Calculated properties

We ran HSE06 + SOC on electron transport in Y3TaO7 [Cmcm] and found that its highest power factor over relaxation time (300 K) is 10 ×10¹⁰ W/(m K² s), its highest power factor over relaxation time (600 K) is 18 ×10¹⁰ W/(m K² s) and its highest power factor over relaxation time (900 K) is 21 ×10¹⁰ W/(m K² s).

We ran r2SCAN on Sc4In3Sn [Pmma] and found that its Curie Weiss temperature is 419 K.

When the Cd_Ti defect in melt-quenched amorphous TiO (atomic ratio Ti:O = 33.3:66.7) (mean over sites) is calculated with HSE06 (remark: this method missed its lab check; a learned potential made the glass; only 2 of 6 sites gave a value), the vertical level above valence band (charge -1 to -2) is 2.76 eV and the vertical level below conduction band (charge -1 to -2) is 1.51 eV.

When the inner-shell 1s electrons of O atoms in Ca3CuRhO6 [C2/c] (reference: IrO2, in space group 136) is calculated with r2SCAN, the initial state part of the shift is -2.07 eV.

When NaAg(NO2)2 (silver sodium nitrite) [Fdd2] is calculated with r2SCAN, the field gradient Vzz (Na) is 0.35 ×10²¹ V/m², the field gradient's asymmetry (Na) is 0.12, the quadrupole coupling size (Na) is 0.877 MHz, the highest NQR line (Na) is 0.439 MHz, the field gradient Vzz (Ag) is -14.2 ×10²¹ V/m² and the field gradient's asymmetry (Ag) is 0.38.

When MgLu3O [Pm-3m] (+2% biaxial strain in the (111) plane) is calculated with PBEsol, the lowest optical phonon at the zone centre (negative if imaginary) is 94.62 cm⁻¹.

We ran r2SCAN+rVV10 on Ba2GeP2 [P2_1/c] and found that its rms displacement along one axis at 0 K (Ba) is 0.040 Å, its rms displacement along one axis at 0 K (Ge) is 0.044 Å and its rms displacement along one axis at 0 K (P) is 0.055 Å.

When YSeS [Pmmm] (1 + 1 superlattice) is calculated with MACE-MPA-0 (machine-learned potential), the volume is 24.2 Å³ per atom.

We ran r2SCAN on Na6O(SO4)2 [Fm-3m] and found that its highest phonon frequency is 1202 cm-1, its highest longitudinal phonon frequency at gamma is 1191 cm-1, its mean phonon frequency is 404 cm-1, its Debye temperature of the mean phonon frequency is 776 K, its widest phonon gap is 355 cm-1 and its zero point energy is 75.2 meV/atom.

We ran r2SCAN on Zr6Cu7Zn16 [Fm-3m] and found that its energy of formation is -0.28 eV per atom.

When CaSi2 (calcium disilicide) [P4_332] is calculated with r2SCAN, the colour CIELAB (L*) is 77, the colour CIELAB (a*) is 0.00, the colour CIELAB (b*) is 2 and the colour CIELAB (C*) is 2.

We ran HSE06 on NbSBr [F-43m] and found that its calculated least direct gap is 1.38 eV.